PET-OMAD-S (machine-learned potential) gives Cd2Pb2SSe3 (P3m1) a unit cell volume of 252.1 Å³ and a number of atoms in the cell of 8.
r2SCAN+U gives SrVF4 (C2/c) a volume of the conventional unit cell of 348.7 Å³ and a number of atoms in the cell of 24.
r²SCAN predicts that Lu4O5 (P-1) has a cell volume V of 1115 Å³ and a number of atoms in the cell of 72.
r²SCAN predicts that ScY2AlO6 (P-6m2) has a unit-cell volume (Z = 1) of 126.6 Å³.
HSEsol predicts that Li2PdZnO4 (P2/m) has a unit cell volume (8 atoms) of 72.61 Å³.
optB88-vdW gives SnS2 (R-3m) a unit cell volume (hexagonal axes) of 639.6 Å³ and a number of atoms in the cell of 27.
r2SCAN+rVV10 gives sodium dihydrogen phosphide (C2/c) a volume of the conventional unit cell of 233.4 Å³ and a number of formula units Z of 4.
PET-OMat-S (machine-learned potential) gives LiLu4ScS8 (F-43m) a cell volume V (56 atoms) of 1333 Å³ and a volume per atom of 23.81 Å³.